{"formula": "ScAl3N4", "sg": "Pm-3m", "xc": "DFT-r2SCAN", "shear modulus [GPa]": 203, "Young's modulus [GPa]": 480}
{"formula": "CsNbN2", "sg": "Fd-3m", "xc": "DFT-r2SCAN", "shear modulus [GPa]": 33.7, "Young's modulus [GPa]": 91.2, "Poisson ratio": 0.35, "density [g/cm³]": 4.79, "hydrostatic bulk modulus [GPa]": 104, "universal anisotropy index": 0.73}